Calculated properties

crystal	symmetry	method	remark	result
tetragonal Mn₂CoNi₂ intermetallic	I4/mmm, no. 139	r2SCAN meta-GGA	-	unit cell volume (10 atoms) 118.2 Å³
triclinic MgIn₄Bi₃ intermetallic	P1̄, no. 2	r2SCAN+rVV10	-	unit cell volume (16 atoms) 460.6 Å³; volume per atom 28.79 Å³
GaBNP	P3m1	DFT (PBEsol)	-	cell volume (4 atoms) 46.81 Å³
rhombohedral Hg₂STe	R3m, no. 160	DFT (PBEsol)	-	cell volume (hexagonal axes) 359.3 Å³; number of atoms in the cell 12
Mg3SeTe2	C222	r2SCAN meta-GGA	-	unit-cell volume 331.7 Å³; number of formula units Z 2
hexagonal CrCo₇ intermetallic	P6̄m2, no. 187	r2SCAN meta-GGA	doubtful	cell volume V (8 atoms) 86.86 Å³
tetragonal Ca₂AgCd intermetallic	P4/mmm, no. 123	PET-OMat-S (machine-learned potential)	-	unit cell volume (Z = 1) 109.2 Å³; volume per atom 27.29 Å³
monoclinic francium palladium chloride (FrPd₂Cl₈)	P2/m, no. 10	r2SCAN+rVV10	-	volume of the conventional unit cell 316.2 Å³; number of formula units Z 1
hexagonal tungsten rhenium sulfide (WReS₄)	P6̄m2, no. 187	DFT-LDA	-	unit cell volume (6 atoms) 99.56 Å³
ScAlN2	R-3m	r2SCAN meta-GGA	-	cell volume (hexagonal axes, 12 atoms) 117.8 Å³; volume per atom 9.815 Å³
orthorhombic tantalum niobium arsenide (TaNbAs₂)	Pmm2, no. 25	optB88-vdW	-	unit cell volume 143.8 Å³; number of formula units Z 2
orthorhombic K₃Gd(BO₃)₂	Pnnm, no. 58	r2SCAN meta-GGA	-	cell volume (24 atoms) 360.5 Å³
Li2Y14SnSi15	Pmm2	r2SCAN meta-GGA	-	cell volume (32 atoms) 694.1 Å³; volume per atom 21.69 Å³
rhombohedral lutetium bismuth zirconium oxide (LuBi₁₅Zr₁₆O₅₆)	R3̄m, no. 166	r2SCAN meta-GGA	-	cell volume V (hexagonal axes, Z = 3) 3746 Å³
cubic calcium manganese chromium selenide (CaMnCr₄Se₈)	F4̄3m, no. 216	r2SCAN meta-GGA	-	volume of the unit cell 1287 Å³; number of atoms in the cell 56
trigonal CsHf₉In₂Bi₃ intermetallic	P3̄m1, no. 164	r2SCAN+rVV10	-	cell volume (30 atoms) 774.0 Å³; volume per atom 25.80 Å³
epsilon-FeSi	P213	CHGNet 0.3.0 (machine-learned potential)	-	unit cell volume (8 atoms) 87.50 Å³
NaS	C2/m	rSCAN	-	volume of the unit cell (8 atoms) 166.9 Å³
trigonal WTaSe₂Te₂	P3m1, no. 156	rev-vdW-DF2	-	unit cell volume (12 atoms) 284.6 Å³
monoclinic palladium zinc antimonide (Pd₈Zn₂Sb)	C2/m, no. 12	r2SCAN meta-GGA	-	unit-cell volume (Z = 2) 334.0 Å³
BaCaMnO4	I4mm	DFT (PBEsol)	-	volume of the unit cell (Z = 2) 180.2 Å³
tetragonal zinc hydride (ZnH₂)	I4̄2d, no. 122	r2SCAN meta-GGA	-	conventional cell volume (Z = 4) 143.8 Å³
cubic Au₄Al intermetallic	P2₁3, no. 198	r2SCAN meta-GGA	-	unit cell volume 339.8 Å³; number of formula units Z 4
orthorhombic calcium metasilicate (CaSiO₃)	Imma, no. 74	HSE06 hybrid DFT	-	unit cell volume (Z = 4) 181.6 Å³
Hf4PtCu	P4/mmm	TM	-	unit-cell volume (Z = 1) 111.5 Å³
hexagonal tungsten vanadium rhenium sulfide (WV₂ReS₈)	P6̄m2, no. 187	optB88-vdW	-	volume of the conventional unit cell 215.8 Å³; number of atoms in the cell 12
monoclinic Sn₃Si₂Ge₃	Cm, no. 8	PET-MAD-S 1.6 (machine-learned potential)	-	cell volume 428.0 Å³; number of formula units Z 2
monoclinic sodium cobalt manganese chloride (NaCoMnCl₆)	C2/c, no. 15	r2SCAN+U	-	unit-cell volume (Z = 4) 834.1 Å³
cubic Ta₂MoHg intermetallic	Fm3̄m, no. 225	DFT (PBE)	-	volume of the conventional unit cell 289.2 Å³; number of atoms in the cell 16; volume per atom 18.08 Å³
orthorhombic strontium neodymium osmium silicide (SrNd₃Os₄Si₁₂)	Imm2, no. 44	r2SCAN meta-GGA	-	unit cell volume (40 atoms) 720.8 Å³
cubic Ba₄Sr₄SiGe₃	P4̄3m, no. 215	DFT (PBEsol)	-	unit cell volume 468.3 Å³; number of atoms in the cell 12
orthorhombic uranium cobalt nickel boride (UCoNi₂B₂)	Cmmm, no. 65	r2SCAN meta-GGA	-	unit cell volume 131.8 Å³; number of atoms in the cell 12